Calculated properties

InGaTe₃ (Cc); r2SCAN+rVV10; Ga quadrupolar coupling magnitude: 16.5 MHz; Ga NQR frequency ν_NQR (highest line): 8.39 MHz
ordered Cs₀.₅K₀.₅AgTe (P-3m1), lattice parameters set to CsKNa₂Te₂ values; r2SCAN meta-GGA; lowest zone-centre optic mode frequency (negative when imaginary): 22.23 1/cm
Ca3AsCl3 (Pm-3m), La on Ca's site, in the growth that favours it most; r2SCAN+rVV10 with HSE06 band edges (remark: further charges may be stable); E_f(q = +1, E_F = E_VBM): -1.05 eV; E_f(q = -1, E_F = E_VBM): 3.71 eV; E_f(q = -2, E_F = E_VBM): 7.08 eV
MnCoAl₂ (I4/mmm); r2SCAN meta-GGA; net magnetization: 0.00 μB per atom
hcp rhenium (P6₃/mmc); r2SCAN meta-GGA; temperature coefficient of resistivity at 300 K: 0.35 % per K; resistivity ρ at T = 77 K: 2.6 μΩ cm; ρ_wire (8 nm, 300 K, best of three axes): 18 μΩ cm; current-weighted MFP at 300 K: 4.8 nm; Drude relaxation time at 300 K: 5.5 fs; electronic thermal conductivity κ_e at 300 K estimated using the Wiedemann-Franz law: 49 W m-1 K-1
CdAg₃ (P6₃/mmc); vdW-DF2; density of states N(E) averaged over approximately E_F ± 0.2 eV: 0.288 states/eV per atom
Zn₃Al₂Te₆ (R3); MACE-MPA-0 (machine-learned potential); bulk modulus B_0: 34 GPa
La₂CoIr₄P₃ (P-4m2); r2SCAN with spin–orbit coupling; spin contribution to the magnetization: 0.17 T
Bi₄MnS₇ (C2/m); r2SCAN+rVV10; minimum manganese–sulfur bond distance d_min: 2.45 Å; minimum bismuth–sulfur bond distance d_min: 2.63 Å
Tl₂SrUF₈ (Pmmm); r2SCAN+U; calculated direct band gap: 1.97 eV; calculated band gap in the presence of spin-orbit coupling: 1.70 eV
MgAg₄Zn₈ (Pmm2); r2SCAN meta-GGA; unscreened Drude plasma energy: 6.97 eV; lowest principal unscreened plasma frequency: 5.87 eV; energy of the lowest-lying plasmon: 10.05 eV; plasmonic quality factor −ε_1/ε_2 at 633 nm: 1.0; percentage of solar radiation absorbed by an opaque slab: 21 %; luminous transmittance of a 10 nm thick film: 25 %
NaPbP₃O₉ (P-1); HSE06 hybrid DFT; calculated direct band gap: 6.22 eV; calculated band gap in the presence of spin-orbit coupling: 5.62 eV; calculated minimum vertical band gap in the presence of SOC: 5.68 eV